Computed values

Formula & Space group & Functional & Formation energy [eV per atom] \\
\hline
double perovskite La$_{2}$ZnTiO$_{6}$ & - & DFT-PBEsol & -3.1 \\
perovskite KMgF$_{3}$ & Pm-3m, #221 & B3LYP & -3.6 \\